{"formula": "Pd₄Zn₃Al", "sg": "I4/mmm", "xc": "r2SCAN", "energy above the ground-state hull [meV per atom]": 12, "atomisation energy per atom [eV per atom]": 3.72, "DOS at E_F [per eV per atom]": 0.37, "γ_band [mJ/(mol K²)]": 6.88, "density [g/cm³]": 9.63}
{"formula": "Cu₇Mn₁₁O₂₄", "sg": "P1", "xc": "r2SCAN+U", "energy above the ground-state hull [meV per atom]": 24, "DOS at E_F [per eV per atom]": 0.06, "γ_band [mJ/(mol K²)]": 5.9, "density [g/cm³]": 5.42}
{"formula": "Mg7InSn2", "sg": "I4/mmm", "xc": "r2SCAN", "energy above the ground-state hull [meV per atom]": 48, "atomisation energy per atom [eV per atom]": 2.24, "DOS at E_F [per eV per atom]": 0.18, "γ_band [mJ/(mol K²)]": 4.2, "density [g/cm³]": 3.56, "formation energy E_f calculated with spin–orbit coupling (SOC) [eV per atom]": -0.154}
{"formula": "Mg₃PdAl₃Ge₂", "sg": "P6̄2m", "xc": "r2SCAN", "energy above the ground-state hull [meV per atom]": 22, "atomisation energy per atom [eV per atom]": 3.47, "DOS at E_F [per eV per atom]": 0.18, "γ_band [mJ/(mol K²)]": 3.87, "density [g/cm³]": 4.27}